Calculated properties

compound & space group & method & remark & result \\
\hline
Ti-Ta-Cu compound TiTaCu$_2$ & No. 47 & PBEsol & - & unit-cell volume (4 atoms) 56.34 Å³; volume per atom 14.09 Å³ \\
Li-Zn compound LiZn & No. 221 & PET-OMat-S (machine-learned potential) & - & cell volume V 29.39 Å³; number of formula units Z 1; volume per atom 14.69 Å³ \\
uranium gold silicide UAuSi & No. 62 & PBE & - & cell volume V 238.7 Å³; number of atoms in the cell 12 \\
Ga$_4$GeSb$_2$Te & No. 121 & r2SCAN & - & unit cell volume 442.9 Å³; number of formula units Z 2; volume per atom 27.68 Å³ \\
rubidium potassium iron oxide Rb$_2$KFe$_3$O$_6$ & No. 2 & PBE+U & - & unit cell volume (Z = 2) 427.0 Å³; volume per atom 17.79 Å³ \\
In$_4$Al$_2$Sb$_3$As$_3$ & No. 115 & PET-MAD-S 1.6 (machine-learned potential) & - & cell volume V 355.9 Å³; number of atoms in the cell 12; volume per atom 29.66 Å³ \\
Sc3VC2P2 & P-3m1 & HSEsol & - & unit cell volume (16 atoms) 220.7 Å³ \\
Zn$_5$S$_3$Se$_2$ & No. 8 & PET-OMat-S (machine-learned potential) & - & unit-cell volume 430.1 Å³; number of formula units Z 2; volume per atom 21.51 Å³ \\
In4N3P & Cm & N12 & - & volume of the conventional unit cell 280.7 Å³; number of formula units Z 2 \\
silver aluminum antimonide Ag$_6$AlSb & No. 25 & PBE & - & volume of the unit cell (Z = 1) 149.9 Å³; volume per atom 18.74 Å³ \\
Pt$_4$As$_7$N & No. 146 & PET-OMAD-S (machine-learned potential) & - & volume of the conventional unit cell (hexagonal axes, 36 atoms) 609.4 Å³ \\
CaCu5-type LaCo$_5$ & - & PBEsol & - & cell volume V (6 atoms) 83.42 Å³ \\
YAl$_3$B$_4$N$_8$ & No. 25 & PBE+D3(BJ) & - & cell volume 168.7 Å³; number of formula units Z 1 \\
rutile (TiO$_2$) & - & GFN1-xTB (tight binding) & - & unit cell volume 55.60 Å³; number of atoms in the cell 6 \\
Ti-Ni-Pt compound TiNi$_2$Pt$_2$ & No. 12 & r2SCAN & - & unit cell volume (Z = 2) 133.7 Å³; volume per atom 13.37 Å³ \\
Mg-Al compound MgAl$_2$ & No. 189 & r2SCAN & - & unit-cell volume 172.6 Å³; number of formula units Z 3 \\
ZnInPS & No. 160 & HSE06 & - & conventional cell volume (hexagonal axes, Z = 3) 277.3 Å³ \\
NaY(CO3)2 & R-3 & HSE06 & - & conventional cell volume (hexagonal axes) 368.7 Å³; number of atoms in the cell 30 \\
tin lead mercury selenide Sn$_2$Pb$_2$HgSe$_5$ & No. 8 & PBEsol & doubtful: the cells may differ in a second way, such as a distortion that only some of them made, so their differences needn't come from the stated change & volume of the unit cell 532.6 Å³; number of formula units Z 2 \\
Sr-Y-Pd compound SrYPd$_2$ & No. 123 & r2SCAN & - & cell volume 94.12 Å³; number of formula units Z 1 \\
Ti-In compound Ti$_4$In$_3$ & No. 191 & HSE03 & - & cell volume (7 atoms) 132.6 Å³ \\
sodium indium oxide NaInO$_2$ & No. 122 & r2SCAN & - & volume of the conventional unit cell (Z = 4) 247.0 Å³; volume per atom 15.44 Å³ \\
Mg-Sc-V-Cd compound MgSc$_2$V$_2$Cd & No. 65 & PET-OMat-S (machine-learned potential) & - & cell volume V (12 atoms) 237.3 Å³; volume per atom 19.77 Å³ \\
CaSiO$_2$S & No. 99 & LAK & - & volume of the conventional unit cell 67.74 Å³; number of formula units Z 1; volume per atom 13.55 Å³ \\